Simulation summary

formula  space group  method  real part of the relative permittivity at 633 nm  imaginary permittivity ε″ at 633 nm
LaNiRhSbP  P4/nmm  DFT (r2SCAN)  4.2  19
Pd13S3  Fd-3m  DFT (r2SCAN)  -3.7  19
ordered La3AsTe1.5S0.5  C2/m  r2SCAN+rVV10  4.3  2.0
La2InBi4  P-4m2  r2SCAN+rVV10  7.6  20
CaYSb  I4/mmm  r2SCAN+rVV10  6.7  5.7
LaSc4Au5  P4/mmm  DFT (r2SCAN)  -2.7  8.7